Simulation summary

formula	space group	theory	remark	result
amorphous Ni63Zr37	-	r2SCAN	a learned potential made the glass	harmonic heat capacity (500 K) 0.345 J/(g K); harmonic heat capacity (600 K) 0.348 J/(g K)
KAs2Se4	P-1	r²SCAN+rVV10	-	band centre from the valence band top (filled shells, Se 4p) -2.53 eV